| Formula | Symmetry | Method | Quadrupole coupling size (Sb) [MHz] | Highest NQR line (Sb) [MHz] |
|---|---|---|---|---|
| Ba3GaSb2O9 | P-3m1 | DFT-r2SCAN | 3.29 | 0.987 |